Calculated properties

Task: estimate the r²SCAN+rVV10 result for monoclinic GeTa₂Te₄ [P2₁/c].
Answer: Ge 4s contribution to N(E_F) in states per eV per Ge atom 0.007, Ge 4p contribution to N(E_F) in states per eV per Ge atom 0.008, Ta 5d contribution to N(E_F) in states per eV per Ta atom 0.063, Te 5s contribution to N(E_F) in states per eV per Te atom 0.001 and Te 5p contribution to N(E_F) in states per eV per Te atom 0.013

Task: estimate the DFT-r2SCAN result for monoclinic Au₈Ge₂Bi [C2/m].
Answer: Au 5d contribution to N(E_F) in states per eV per Au atom 0.11, Ge 4s contribution to N(E_F) in states per eV per Ge atom 0.10, Ge 4p contribution to N(E_F) in states per eV per Ge atom 0.52, Bi 6s contribution to N(E_F) in states per eV per Bi atom 0.014 and Bi 6p contribution to N(E_F) in states per eV per Bi atom 0.56

Task: estimate the DFT-r2SCAN result for monoclinic AlAu₅ [C2/m].
Answer: Au 5d contribution to N(E_F) in states per eV per Au atom 0.083 and Al 3p contribution to N(E_F) in states per eV per Al atom 0.33

Q: What does DFT-r2SCAN give for VNi4P16 [C2/c]?
A: The V 3d contribution to N(E_F) in states per eV per V atom is 0.54, the Ni 3d contribution to N(E_F) in states per eV per Ni atom is 0.47 and the P 3p contribution to N(E_F) in states per eV per P atom is 0.18.

Q: What does DFT-r2SCAN give for orthorhombic Zn₂Mg₅Sr [Immm]?
A: The Sr 4d contribution to N(E_F) in states per eV per Sr atom is 0.88 and the Zn 3d contribution to N(E_F) in states per eV per Zn atom is 0.004.

Q: What does DFT-r2SCAN give for ScMoGe [Pnma]?
A: The Sc 3d contribution to N(E_F) in states per eV per Sc atom is 0.50, the Mo 4d contribution to N(E_F) in states per eV per Mo atom is 0.66, the Ge 4s contribution to N(E_F) in states per eV per Ge atom is 0.007 and the Ge 4p contribution to N(E_F) in states per eV per Ge atom is 0.10.

Q: What does DFT-r2SCAN give for monoclinic AuPd₆Fe₂ [C2/m]?
A: The Fe 3d contribution to N(E_F) in states per eV per Fe atom is 0.96, the Pd 4d contribution to N(E_F) in states per eV per Pd atom is 0.40 and the Au 5d contribution to N(E_F) in states per eV per Au atom is 0.12.

Task: estimate the DFT-r2SCAN result for TaCoP [P21/m].
Answer: Ta 5d contribution to N(E_F) in states per eV per Ta atom 0.74, Co 3d contribution to N(E_F) in states per eV per Co atom 0.89 and P 3p contribution to N(E_F) in states per eV per P atom 0.097

Q: What does DFT-r2SCAN give for Gd2PdSi3 [P6/mmm]?
A: The Gd 5d contribution to N(E_F) in states per eV per Gd atom is 0.63, the Gd 4f contribution to N(E_F) in states per eV per Gd atom is 0.033, the Pd 4d contribution to N(E_F) in states per eV per Pd atom is 0.17 and the Si 3p contribution to N(E_F) in states per eV per Si atom is 0.17.

Q: What does DFT-r2SCAN give for tetragonal Pt₄Co [I4/m]?
A: The Co 3d contribution to N(E_F) in states per eV per Co atom is 0.88 and the Pt 5d contribution to N(E_F) in states per eV per Pt atom is 0.81.

Task: estimate the DFT-r2SCAN result for TiNi7 [P-6m2].
Answer: Ti 3d contribution to N(E_F) in states per eV per Ti atom 0.32 and Ni 3d contribution to N(E_F) in states per eV per Ni atom 1.55

Q: What does r²SCAN+rVV10 give for trigonal BiY₃P₂ [P3̄m1]?
A: The Y 4d contribution to N(E_F) in states per eV per Y atom is 0.31, the Bi 6s contribution to N(E_F) in states per eV per Bi atom is 0.002, the Bi 6p contribution to N(E_F) in states per eV per Bi atom is 0.42 and the P 3p contribution to N(E_F) in states per eV per P atom is 0.057.

Q: What does r²SCAN+rVV10 give for monoclinic ordered Ba₃PtBr₁.₅Cl₀.₅ [C2/m]?
A: The Ba 5d contribution to N(E_F) in states per eV per Ba atom is 0.64, the Pt 5d contribution to N(E_F) in states per eV per Pt atom is 0.049, the Br 4p contribution to N(E_F) in states per eV per Br atom is 0.050 and the Cl 3p contribution to N(E_F) in states per eV per Cl atom is 0.026.

Task: estimate the DFT-r2SCAN result for tetragonal NiCo₈Si₄B₂ [I4̄2m].
Answer: Co 3d contribution to N(E_F) in states per eV per Co atom 0.36, Ni 3d contribution to N(E_F) in states per eV per Ni atom 0.14, Si 3p contribution to N(E_F) in states per eV per Si atom 0.16 and B 2p contribution to N(E_F) in states per eV per B atom 0.089

Q: What does DFT-r2SCAN give for tetragonal Pd₂Mg₂La [I4/mmm]?
A: The La 5d contribution to N(E_F) in states per eV per La atom is 0.82, the La 4f contribution to N(E_F) in states per eV per La atom is 0.087 and the Pd 4d contribution to N(E_F) in states per eV per Pd atom is 0.12.

Task: estimate the DFT-r2SCAN result for orthorhombic PdZrGe [Pnma].
Answer: Zr 4d contribution to N(E_F) in states per eV per Zr atom 0.12, Pd 4d contribution to N(E_F) in states per eV per Pd atom 0.031, Ge 4s contribution to N(E_F) in states per eV per Ge atom 0.001 and Ge 4p contribution to N(E_F) in states per eV per Ge atom 0.022

Q: What does DFT-r2SCAN give for monoclinic Sn₅Ni₂Mg₄ [P2/m]?
A: The Ni 3d contribution to N(E_F) in states per eV per Ni atom is 0.37, the Sn 5s contribution to N(E_F) in states per eV per Sn atom is 0.071 and the Sn 5p contribution to N(E_F) in states per eV per Sn atom is 0.38.

Task: estimate the DFT-r2SCAN result for Zr3NbC2N2 [R-3m].
Answer: Zr 4d contribution to N(E_F) in states per eV per Zr atom 0.41, Nb 4d contribution to N(E_F) in states per eV per Nb atom 0.53, C 2p contribution to N(E_F) in states per eV per C atom 0.15 and N 2p contribution to N(E_F) in states per eV per N atom 0.12

Task: estimate the DFT-r2SCAN result for Ti3IrGa2 [P4/mmm].
Answer: Ti 3d contribution to N(E_F) in states per eV per Ti atom 1.03, Ir 5d contribution to N(E_F) in states per eV per Ir atom 0.46, Ga 4s contribution to N(E_F) in states per eV per Ga atom 0.020 and Ga 4p contribution to N(E_F) in states per eV per Ga atom 0.16

Task: estimate the r²SCAN+U+rVV10 result for Cs2LiNiBr6 [P-3m1].
Answer: Ni 3d contribution to N(E_F) in states per eV per Ni atom 0.24 and Br 4p contribution to N(E_F) in states per eV per Br atom 0.42

Q: What does DFT-r2SCAN give for tetragonal Zn₃Pt₄Sc [I4/mmm]?
A: The Sc 3d contribution to N(E_F) in states per eV per Sc atom is 0.44, the Pt 5d contribution to N(E_F) in states per eV per Pt atom is 0.13 and the Zn 3d contribution to N(E_F) in states per eV per Zn atom is 0.007.

Q: What does DFT-r2SCAN give for cubic TlLi [Pm3̄m]?
A: The Tl 6s contribution to N(E_F) in states per eV per Tl atom is 0.080 and the Tl 6p contribution to N(E_F) in states per eV per Tl atom is 0.54.

Task: estimate the DFT-r2SCAN result for Rh3Pt12Zn [P4/mmm].
Answer: Rh 4d contribution to N(E_F) in states per eV per Rh atom 1.76, Pt 5d contribution to N(E_F) in states per eV per Pt atom 1.10 and Zn 3d contribution to N(E_F) in states per eV per Zn atom 0.010

Q: What does DFT-r2SCAN give for cubic AlRuFeSi [F4̄3m]?
A: The Fe 3d contribution to N(E_F) in states per eV per Fe atom is 1.43, the Ru 4d contribution to N(E_F) in states per eV per Ru atom is 0.61, the Al 3p contribution to N(E_F) in states per eV per Al atom is 0.10 and the Si 3p contribution to N(E_F) in states per eV per Si atom is 0.089.

Q: What does DFT-r2SCAN give for tetragonal GaScBa [P4/nmm]?
A: The Ba 5d contribution to N(E_F) in states per eV per Ba atom is 0.088, the Sc 3d contribution to N(E_F) in states per eV per Sc atom is 0.088, the Ga 4s contribution to N(E_F) in states per eV per Ga atom is 0.001 and the Ga 4p contribution to N(E_F) in states per eV per Ga atom is 0.26.

Task: estimate the DFT-r2SCAN result for ScWMn [Imma].
Answer: Sc 3d contribution to N(E_F) in states per eV per Sc atom 0.78, W 5d contribution to N(E_F) in states per eV per W atom 0.55 and Mn 3d contribution to N(E_F) in states per eV per Mn atom 0.68

Q: What does DFT-r2SCAN give for Y3IrCu3 [C2/m]?
A: The Y 4d contribution to N(E_F) in states per eV per Y atom is 0.78, the Ir 5d contribution to N(E_F) in states per eV per Ir atom is 0.38 and the Cu 3d contribution to N(E_F) in states per eV per Cu atom is 0.085.

Q: What does DFT-r2SCAN give for hexagonal Pd₆LaP₄ [P6̄m2]?
A: The La 5d contribution to N(E_F) in states per eV per La atom is 0.31, the La 4f contribution to N(E_F) in states per eV per La atom is 0.079, the Pd 4d contribution to N(E_F) in states per eV per Pd atom is 0.31 and the P 3p contribution to N(E_F) in states per eV per P atom is 0.43.

Task: estimate the DFT-r2SCAN result for YMg8Cu4 [I4/mmm].
Answer: Y 4d contribution to N(E_F) in states per eV per Y atom 1.86 and Cu 3d contribution to N(E_F) in states per eV per Cu atom 0.082

Task: estimate the DFT-r2SCAN result for cubic Ga₁₂AgLa₄ [Im3̄m].
Answer: La 5d contribution to N(E_F) in states per eV per La atom 0.39, La 4f contribution to N(E_F) in states per eV per La atom 0.12, Ag 4d contribution to N(E_F) in states per eV per Ag atom 0.059, Ga 4s contribution to N(E_F) in states per eV per Ga atom 0.068 and Ga 4p contribution to N(E_F) in states per eV per Ga atom 0.24

Q: What does DFT-r2SCAN give for MgGa2Al2 [C2/c]?
A: The Ga 4s contribution to N(E_F) in states per eV per Ga atom is 0.11, the Ga 4p contribution to N(E_F) in states per eV per Ga atom is 0.29 and the Al 3p contribution to N(E_F) in states per eV per Al atom is 0.26.

Q: What does DFT-r2SCAN give for orthorhombic AgCu₂La [Cmcm]?
A: The La 5d contribution to N(E_F) in states per eV per La atom is 0.93, the La 4f contribution to N(E_F) in states per eV per La atom is 0.10, the Cu 3d contribution to N(E_F) in states per eV per Cu atom is 0.067 and the Ag 4d contribution to N(E_F) in states per eV per Ag atom is 0.034.